Q: What does r2SCAN meta-GGA give for As3 Ge1 Sc4 (space group Pm-3m)?
A: The perceptual lightness L* is 67, the CIE a* is 1, the CIELAB b* is -3 and the C* value in CIELAB color space is 3.

Task: estimate the r2SCAN meta-GGA result for Co2 Fe1 N1 Sn1 (space group P4/mmm).
Answer: perceptual lightness L* 78, CIE a* -3, CIELAB b* 2 and C* value in CIELAB color space 3

Q: What does r2SCAN meta-GGA give for Fe1 Mo1 Nb1 Ta1 (space group F-43m)?
A: The perceptual lightness L* is 85, the CIE a* is 0.00, the CIELAB b* is 5 and the C* value in CIELAB color space is 5.

Q: What does r2SCAN meta-GGA give for Hf3 Zr2 (space group Cmcm)?
A: The perceptual lightness L* is 82, the CIE a* is -3, the CIELAB b* is 1 and the C* value in CIELAB color space is 3.

Task: estimate the r2SCAN+rVV10 result for MnNbS4 (space group C2/m).
Answer: perceptual lightness L* 69, CIE a* -1, CIELAB b* 6 and C* value in CIELAB color space 6

Task: estimate the r2SCAN meta-GGA result for BaCaLa2In4 (space group R-3m).
Answer: perceptual lightness L* 85, CIE a* -3, CIELAB b* 7 and C* value in CIELAB color space 8

Task: estimate the r2SCAN meta-GGA result for CaNi2As2 (space group I4/mmm).
Answer: perceptual lightness L* 77, CIE a* -8, CIELAB b* 14 and C* value in CIELAB color space 16

Q: What does r2SCAN meta-GGA give for BaCu6Al12 (space group R-3m)?
A: The perceptual lightness L* is 86, the CIE a* is 1, the CIELAB b* is -1 and the C* value in CIELAB color space is 2.

Q: What does r2SCAN meta-GGA give for Ag1 Ta1 Zr2 (space group Pmmm)?
A: The perceptual lightness L* is 82, the CIE a* is -4, the CIELAB b* is 8 and the C* value in CIELAB color space is 9.

Q: What does r2SCAN meta-GGA give for Ag2 Ca1 Sr5 (space group Immm)?
A: The perceptual lightness L* is 84, the CIE a* is 0.00, the CIELAB b* is 4 and the C* value in CIELAB color space is 4.

Task: estimate the r2SCAN meta-GGA result for Ba2 Ga3 In1 Mg4 (space group P-4m2).
Answer: perceptual lightness L* 75, CIE a* 0.00, CIELAB b* -4 and C* value in CIELAB color space 4

Task: estimate the r2SCAN meta-GGA result for Pd5 Pt1 (space group Cmmm).
Answer: perceptual lightness L* 88, CIE a* 1, CIELAB b* 2 and C* value in CIELAB color space 3

Task: estimate the r2SCAN meta-GGA result for C5 Ni2 Sc4 (space group Pmm2).
Answer: perceptual lightness L* 73, CIE a* -1, CIELAB b* 7 and C* value in CIELAB color space 7

Q: What does r2SCAN meta-GGA give for Ir2 Sc1 Y2 (space group C2/m)?
A: The perceptual lightness L* is 77, the CIE a* is 0.00, the CIELAB b* is 4 and the C* value in CIELAB color space is 4.

Q: What does r2SCAN meta-GGA give for B3 Hf1 Zr1 (space group Cmcm)?
A: The perceptual lightness L* is 74, the CIE a* is 0.00, the CIELAB b* is -1 and the C* value in CIELAB color space is 1.

Task: estimate the r2SCAN meta-GGA result for PuAl2Si2 (space group Imma).
Answer: perceptual lightness L* 82, CIE a* 0.00, CIELAB b* 2 and C* value in CIELAB color space 2

Q: What does r2SCAN+rVV10 give for Bi1 Se6 Sn5 (space group C2/m)?
A: The perceptual lightness L* is 85, the CIE a* is -4, the CIELAB b* is 0.00 and the C* value in CIELAB color space is 4.

Task: estimate the r2SCAN meta-GGA result for Pt2 Sn1 Sr5 (space group I4/mcm).
Answer: perceptual lightness L* 74, CIE a* -1, CIELAB b* 5 and C* value in CIELAB color space 5

Task: estimate the r2SCAN meta-GGA result for Ca2AgGe2Si (space group Fmmm).
Answer: perceptual lightness L* 73, CIE a* -3, CIELAB b* -3 and C* value in CIELAB color space 5

Q: What does r2SCAN meta-GGA give for Co4 Ga1 Mn2 Si1 (space group R-3m)?
A: The perceptual lightness L* is 73, the CIELAB b* is -9 and the C* value in CIELAB color space is 9.

Task: estimate the r2SCAN meta-GGA result for NiSc6S4 (space group Cmcm).
Answer: perceptual lightness L* 72, CIE a* 4, CIELAB b* 10 and C* value in CIELAB color space 11

Q: What does r2SCAN meta-GGA give for Ag1 Cu2 Pd2 Y1 (space group Imm2)?
A: The perceptual lightness L* is 81, the CIE a* is 1, the CIELAB b* is 1 and the C* value in CIELAB color space is 1.

Q: What does r2SCAN meta-GGA give for Ag2 In4 Sc1 (space group P4/mmm)?
A: The perceptual lightness L* is 82, the CIE a* is 1, the CIELAB b* is 1 and the C* value in CIELAB color space is 1.

Task: estimate the r2SCAN meta-GGA result for Ga6 La1 Pt1 (space group P4/mmm).
Answer: perceptual lightness L* 80, CIE a* 0.00, CIELAB b* 1 and C* value in CIELAB color space 1

Q: What does r2SCAN+rVV10 give for PtZr6Br15 (space group Im-3m)?
A: The perceptual lightness L* is 51, the CIE a* is 6, the CIELAB b* is -10 and the C* value in CIELAB color space is 12.

Q: What does r2SCAN meta-GGA give for Ca2NiCu (space group P21/m)?
A: The perceptual lightness L* is 79, the CIE a* is -1, the CIELAB b* is 2 and the C* value in CIELAB color space is 2.

Task: estimate the r2SCAN meta-GGA result for Cr1 Nb1 V1 (space group Imma).
Answer: perceptual lightness L* 84, CIE a* -2, CIELAB b* 2 and C* value in CIELAB color space 2

Q: What does r2SCAN meta-GGA give for Ag3 Au8 In2 (space group Cmmm)?
A: The perceptual lightness L* is 90, the CIE a* is -2, the CIELAB b* is 10 and the C* value in CIELAB color space is 10.

Q: What does r2SCAN meta-GGA give for La3 Pd4 Zn2 (space group C2/m)?
A: The perceptual lightness L* is 73, the CIE a* is 6, the CIELAB b* is 2 and the C* value in CIELAB color space is 7.

Task: estimate the r2SCAN meta-GGA result for La4 N5 Ti1 (space group I4).
Answer: perceptual lightness L* 56, CIE a* -1, CIELAB b* -4 and C* value in CIELAB color space 4

Task: estimate the r2SCAN+rVV10 result for niobium(IV) telluride (space group Fmm2).
Answer: perceptual lightness L* 68, CIE a* -4, CIELAB b* 3 and C* value in CIELAB color space 5

Task: estimate the r2SCAN meta-GGA result for La6Au5In (space group Immm).
Answer: perceptual lightness L* 82, CIE a* -5, CIELAB b* 8 and C* value in CIELAB color space 10